triclinic sodium orthosilicate (Na4SiO4) [P-1, triclinic]
functional: hybrid DFT (HSE06)
net spin moment: 0.00 μB/atom

tetragonal Ag2Au2SnSb [P4mm, tetragonal]
functional: DFT (r2SCAN)
length of lattice vector a: 4.174 Å
cell parameter along the c axis: 7.064 Å
theoretical density: 11.47 g cm⁻³
average nearest-neighbour interatomic distance: 2.813 Å
mean nearest-neighbour (NN) distance of silver for a coordination number of 9: 2.951 Å
mean nearest-neighbour (NN) distance of gold for a coordination number of 9: 2.922 Å